According to HISS, Ni2Ti3HfSi4 (Amm2) has a volume of 13.9 Å³/atom. At the r2SCAN meta-GGA level, RuCaO4 (Pbcn) shows an energy above hull of 3 meV/atom, a cohesive energy of 5.11 eV/atom and a density of 4.32 g/cm³. According to GGA-PBEsol, Al2Ru (Fddd) has a longest distance from Ru to its first shell of neighbours of 2.718 Å. At the r2SCAN meta-GGA level, a dilute V solute in VNi7Si16 (Fm-3m) (remark: with the V on Si) shows a heat of solution of the dopant of -0.16 eV, a heat of solution of the dopant at saturation of 1.02 eV, a change of volume by one atom of the dopant of 0.9 Å³ and a binding energy of the dopant with a vacancy of -0.56 eV. At the r2SCAN meta-GGA level, ZrCe4O10 (R-3m) shows an electron effective mass of 17.00 m_e. At the r2SCAN meta-GGA level, the (111) surface plane of TlSm (Pm-3m) (terminated by a half-occupied layer of Tl, with Sm beneath) shows an outer atoms move out from slab middle (Tl) of -0.20 Å. According to HSE06 hybrid DFT, Pb2CdSnSe4 (P2/m) has a volume of 27.2 Å³/atom. At the r2SCAN meta-GGA level, SnIn2Pd3Sc3 (Amm2) shows a shear modulus of 44.0 GPa, a Young's modulus of 116 GPa, a Poisson ratio of 0.32, a density of 7.67 g/cm³, a hydrostatic bulk modulus of 106 GPa and a universal anisotropy index of 0.59. According to HSE06 hybrid DFT, CaLi2SiSe4 (I-4) has a density of 3.158 g/cm³, a mean distance to the nearest neighbour of 2.433 Å, a lattice constant a of 6.008 Å, a lattice constant c of 11.59 Å and a mean distance from the Ca site to its 4 nearest neighbours of 2.825 Å. According to r²SCAN+D3(BJ)-ATM, Zn6ZrY (P-6m2) has a density of states within about 0.2 eV of the Fermi level of 0.411 states/eV per atom. According to RPA@r²SCAN, Ir2ScGe (I4/mmm) has a formation energy of -0.70 eV/atom. According to PBE0, Zr4Sr23LiO32 (Cm) (remark: the magnetic order is undecided) has a magnetic moment of 0.02 μB/atom.